Computed values

formula & symmetry & functional & result \\
\hline
MgTiRuSi & F-43m & DFT-r2SCAN & formation energy -0.48 eV/atom \\
CaLa(O2)2F & P1, triclinic & DFT-HSE06 & calculated band gap 5.37 eV \\